{"compound": "Ba₂Br₅", "space_group": "Ibam", "system": "(001) in-plane biaxial strain of -1.5%", "method": "HSE06", "energy relative to the unstrained cell [meV/atom]": 2.455, "mean in-plane stress, positive in tension [GPa]": -0.823}
{"compound": "Pb4SeTe3", "space_group": "P4/mmm", "system": "-3% biaxial strain in the (110) plane", "method": "MACE-MPA-0 (machine-learned potential)", "energy relative to the unstrained cell [meV/atom]": 21.54, "mean in-plane stress, positive in tension [GPa]": -3.670}
{"compound": "Au₅Pt", "space_group": "P6̄2m", "system": "uniaxial strain ε = -3% along [11̄00]", "method": "PBEsol", "remark": "doubtful", "energy relative to the unstrained cell [meV/atom]": 8.932}
{"compound": "Cs2RbAsF6", "space_group": "Fm-3m", "system": "+2.4% biaxial strain in the (110) plane", "method": "r²SCAN", "energy relative to the unstrained cell [meV/atom]": 2.888, "mean in-plane stress, positive in tension [GPa]": 1.066}
{"compound": "Ag3NbS2TeSe", "space_group": "Cm", "system": "+2% biaxial strain in the (001) plane", "method": "SevenNet-0 (machine-learned potential)", "energy relative to the unstrained cell [meV/atom]": 2.553, "mean in-plane stress, positive in tension [GPa]": 0.659}
{"compound": "Ag2HgSnSTe3", "space_group": "Cm", "system": "+1.6% biaxial strain in the (010) plane", "method": "r²SCAN", "energy relative to the unstrained cell [meV/atom]": 3.009, "mean in-plane stress, positive in tension [GPa]": 0.955}
{"compound": "In₅P₃AsSb", "space_group": "Cm", "system": "(001) in-plane biaxial strain of +0.75%", "method": "PBEsol", "energy relative to the unstrained cell [meV/atom]": 0.895, "mean in-plane stress, positive in tension [GPa]": 0.690}
{"compound": "CuCsSe", "space_group": "Cmcm", "system": "uniaxial strain ε = +1.2% along [100]", "method": "PBEsol", "energy relative to the unstrained cell [meV/atom]": 0.282, "uniaxial stress, positive in tension [GPa]": 0.214}